First-principles data

With r2SCAN+SOC, we obtain for ZrP2S6 (P42/m) an undoped thermopower at 900 K with ∇T along c of 300 μV/K.

Calculations on Li7Sn2 (Cmmm) with HSE06+SOC yield an undoped thermopower at 300 K with ∇T along c of -2 μV/K, an undoped thermopower at 600 K with ∇T along c of -1 μV/K and an undoped thermopower at 900 K with ∇T along c of 1 μV/K.

Calculations on BiSbTe2S (R3m) with HSE06+SOC yield a Seebeck coefficient S of the undoped material at 300 K of -33 μV/K and a Seebeck coefficient S of the undoped material at 600 K of -40 μV/K.

Calculations on Cu4Mo5O17 (P-1) with r2SCAN+SOC (remark: The undoped crystal's own electrons and holes change the coefficient by 10 μV/K or more up to 10¹⁸ per cm³ at 600 K and up to 10²⁰ at 900 K, and the second set's often at heavier doping and lower temperature too. Those values, of which some even have their sign reversed, hang on the gap, and on giving electrons and holes the same relaxation time. r2SCAN usually makes a gap too narrow. HSE06 gives these bands a gap of 1.66 eV; The holes are so heavy that they may hop rather than move in bands, which the calculation assumes) yield a Seebeck coefficient S of the undoped material at 600 K of -245 μV/K and a Seebeck coefficient S of the undoped material at 900 K of -196 μV/K.

With r2SCAN+SOC, we obtain for sulvanite-type Cu3VTe4 (P-43m) (remark: The undoped crystal's own electrons and holes change the coefficient by 10 μV/K or more up to 10¹⁸ per cm³ at 600 K and up to 10¹⁹ at 900 K, and the second set's often at heavier doping and lower temperature too. Those values hang on the gap, and on giving electrons and holes the same relaxation time. r2SCAN usually makes a gap too narrow. HSE06 gives these bands a gap of 1.00 eV) a Seebeck coefficient S of the undoped material at 600 K of 388 μV/K and a Seebeck coefficient S of the undoped material at 900 K of 281 μV/K.

Calculations on Li2CuAs (P63/mmc) with r2SCAN+SOC (remark: The undoped crystal's own electrons and holes change the coefficient by 10 μV/K or more up to 10²¹ per cm³ at 300 K, up to 10²¹ at 600 K and up to 10²¹ at 900 K, and the second set's often at heavier doping and lower temperature too. Those values hang on the overlap, and on giving electrons and holes the same relaxation time. r2SCAN can close a real gap. HSE06 gives these bands no gap) yield a thermopower S (undoped, a direction, 300 K) of 32 μV/K, a thermopower S (undoped, a direction, 600 K) of 50 μV/K, a thermopower S (undoped, a direction, 900 K) of 59 μV/K, an undoped thermopower at 300 K with ∇T along c of -19 μV/K, an undoped thermopower at 600 K with ∇T along c of -38 μV/K and an undoped thermopower at 900 K with ∇T along c of -54 μV/K.

With r2SCAN+SOC, we obtain for LaY2In3Te6 (C2/m) (remark: The undoped crystal's own electrons and holes change the coefficient by 10 μV/K or more up to 10¹⁸ per cm³ at 300 K, up to 10¹⁹ at 600 K and up to 10¹⁹ at 900 K, and the second set's often at heavier doping and lower temperature too. Those values hang on the gap, and on giving electrons and holes the same relaxation time. r2SCAN usually makes a gap too narrow. HSE06 gives these bands a gap of 0.28 eV) a zero-doping Seebeck coefficient at 300 K in the third most conductive principal direction of 73 μV/K, a zero-doping Seebeck coefficient at 600 K in the third most conductive principal direction of 10 μV/K and a zero-doping Seebeck coefficient at 900 K in the third most conductive principal direction of 156 μV/K.